With r2SCAN+rVV10 shifted to the HSE06 gap, we obtain for formic acid (CH$_{2}$O$_{2}$) an a-axis refractive index at 589 nm of 1.66, an index of refraction along b at a wavelength of 589 nm of 1.44 and a refractive index at 589 nm for light polarized along c of 1.51.
With PBEsol, we obtain for the (010) surface of BiAlTe3 [P21/m] (12.4 Å film) a mean nearest-neighbour distance of 2.739 angstrom, a slab thickness between the outermost nuclei of 11.31 angstrom and a shortest interatomic distance d$_{min}$ of 2.593 angstrom.